Calculated properties

Within DFT (r2SCAN), LaMnRu (space group #74) is found to have an energy above hull of 72 meV/atom, a cohesive energy of 4.64 eV/atom, a states at Fermi level of 0.68 per eV per atom, an unenhanced Sommerfeld coefficient of 4.80 mJ/(mol K²) and a density of 8.12 g/cm³.
Within DFT (r2SCAN), Ba7Au2N2 (space group #12) is found to have an energy above hull of 95 meV/atom, a cohesive energy of 3.31 eV/atom, a states at Fermi level of 0.65 per eV per atom, an unenhanced Sommerfeld coefficient of 16.9 mJ/(mol K²), a density of 4.76 g/cm³ and a formation energy with spin-orbit coupling of -0.518 eV/atom.